First-principles data

When Bi2SrO6 in P-31m (at T = 600 K) is calculated with r²SCAN, the phonon frequency below which 50% of the heat is carried is 54 cm^-1 and the phonon frequency below which 90% of the heat is carried is 190 cm^-1.
When Ba2AlMoO6 in I4/mmm is calculated with r2SCAN+U, the size of the Al NMR quadrupolar coupling CQ is 4.66 MHz, the highest ν_NQR(Al) is 1.40 MHz, the Mo-site Vzz is 4.46 ×10²¹ V/m², the EFG asymmetry (Mo) is 0.00, the size of the Mo NMR quadrupolar coupling CQ is 2.37 MHz and the highest ν_NQR(Mo) is 0.712 MHz.
We ran r²SCAN on Ni5Sr2B4 in C2/m and found that its 44 component of the elastic stiffness tensor in Voigt notation is 58.7 GPa, its 55 component of the elastic stiffness tensor in Voigt notation is 49.0 GPa, its 66 component of the elastic stiffness tensor in Voigt notation is 93.1 GPa, its 15 component of the elastic stiffness tensor in Voigt notation is 27.1 GPa, its 25 component of the elastic stiffness tensor in Voigt notation is -10.1 GPa and its 35 component of the elastic stiffness tensor in Voigt notation is 8.9 GPa.
When SnIn2Sr8 in C2/m is calculated with r²SCAN, the 44 component of the elastic stiffness tensor in Voigt notation is 19.4 GPa, the 55 component of the elastic stiffness tensor in Voigt notation is 7.6 GPa, the 66 component of the elastic stiffness tensor in Voigt notation is 17.6 GPa, the 15 component of the elastic stiffness tensor in Voigt notation is -5.5 GPa, the 25 component of the elastic stiffness tensor in Voigt notation is 0.2 GPa and the 35 component of the elastic stiffness tensor in Voigt notation is -0.8 GPa.
When SrPdPtBi2 in P21/m is calculated with r2SCAN+rVV10, the unscreened Drude plasma frequency ħω_p is 3.86 eV, the lowest bare plasma energy over all polarisations is 2.98 eV, the lowest plasmon energy is 11.11 eV, the −ε′/ε″ (633 nm) is 0.39, the solar energy absorption of an opaque layer is 43 % and the fraction of daylight transmitted by a 10-nm-thick film is 44 %.
When 2H-lanthanum(II) bromide is calculated with r2SCAN+rVV10, the bulk modulus B0 is 21 GPa.
When MnYRbSe3 in Cmcm is calculated with r2SCAN+rVV10, the average Bader charge of Rb is 0.82 e, the average Bader charge of Y is 1.95 e, the average Bader charge of Mn is 1.02 e and the average Bader charge of Se is -1.26 e.
When Al2BiS4 in P4/nnc is calculated with r²SCAN, the Bi phonon band center is 75 cm^-1, the Al phonon band center is 327 cm^-1 and the S phonon band center is 248 cm^-1.
We ran r2SCAN+D3(BJ) on C12H10Cl2HgN2O4 in P-1 and found that its maximum first-shell bond length around nitrogen is 1.338 Å.
When CdAl2GeO6 in P-3m1 is calculated with HSE12s, the calculated smallest direct gap is 0.607 eV.
In the lab, Ta2Mn4O9 (P-3c1) shows a density of 6.81 g/cm³ (hexagonal, Mn4Nb2O9 type, X-ray density). When Ta2Mn4O9 in P-3c1 is calculated with r2SCAN+U, the formation energy relative to the convex hull is 0.0 meV atom⁻¹, the volumetric mass density is 6.84 g/cm^3 and the formation energy with SOC is -2.618 eV atom⁻¹.
We ran r²SCAN on MgPr in Pm-3m and found that its unscreened plasma frequency is 3.5 eV, its r.m.s. band velocity at the Fermi level is 0.36 ×10⁶ m/s, its N(EF) for both spins is 1.10 per eV per atom, its total e–ph coupling constant is 0.55, its λtr is 0.63 and its λtr-weighted median phonon energy is 8.8 meV.
We ran r2SCAN with HSE06 band edges on the LaSi/Ge (110) interface and found that its Ec − EF at the interface is 0.59 eV and its EF − Ev at the interface is 0.06 eV.
We ran r²SCAN on NiCaAs2 in P4/nmm and found that its unscreened Drude plasma frequency ħω_p is 5.08 eV, its lowest bare plasma energy over all polarisations is 1.59 eV, its lowest plasmon energy is 16.01 eV, its −ε′/ε″ (633 nm) is 1.0, its solar energy absorption of an opaque layer is 36 % and its fraction of daylight transmitted by a 10-nm-thick film is 49 %.
We ran r2SCAN+DMFT at 600 K with a fixed double counting on MoNbBa2O6 in I4_1/amd (double counting: fixed, bands: r2scan, kelvin: 600) and found that its magnetic-ion contribution to the states at the poorer edge of the DMFT gap (0 if there is no gap or a wide band sets it) is 0.00 %.
We ran r²SCAN on α-IrV in Cmmm and found that its V 3d projected DOS at the Fermi level (states/eV per V atom) is 0.57 and its Ir 5d projected DOS at the Fermi level (states/eV per Ir atom) is 0.13.